With DFT (r2SCAN), we obtain for NaNbO3 (sodium niobium oxide) [Cc] a cell volume (Z = 16) of 1214 Å³.
Calculations on HfZrAsP [R3m] with DFT (PBEsol) yield a cell volume (hexagonal axes) of 223.0 Å³ and a number of formula units Z of 3.
Calculations on Y2PtC (yttrium platinum carbide) [P63/mmc] with DFT (r2SCAN) yield a cell volume of 157.7 Å³ and a number of formula units Z of 2.
Calculations on Pb2GeS3 [P3m1] with DFT (PBE) yield a cell volume (Z = 2) of 299.3 Å³.
With DFT (r2SCAN), we obtain for intermetallic SrMg2Bi2 [I4/mmm] a cell volume of 311.1 Å³ and a number of atoms in the cell of 10.
Calculations on intermetallic Fe3Co2Ni [P4/mmm] with DFT (PBE) yield a cell volume (6 atoms) of 69.00 Å³.
Calculations on YScC (yttrium scandium carbide) [P2/m] with DFT (r2SCAN) yield a cell volume of 122.8 Å³ and a number of atoms in the cell of 6.
With MACE-MPA-0 (machine-learned potential), we obtain for Ca3MgCdO5 [Imm2] a cell volume of 262.6 Å³ and a number of atoms in the cell of 20.
With DFT (PBEsol), we obtain for TiMoN2 (titanium molybdenum nitride) [P-3m1] a cell volume of 38.44 Å³ and a number of atoms in the cell of 4.
With PET-MAD-S 1.6 (machine-learned potential), we obtain for rock salt TaC a cell volume (8 atoms) of 88.81 Å³.
Calculations on SrMg2CuGa [I4mm] with DFT-LDA yield a cell volume of 216.8 Å³, a number of atoms in the cell of 10 and a volume per atom of 21.68 Å³.
With r2SCAN+rVV10, we obtain for Cd3In2Se6 (cadmium indium selenide) [R3] a cell volume (hexagonal axes) of 951.1 Å³ and a number of formula units Z of 3.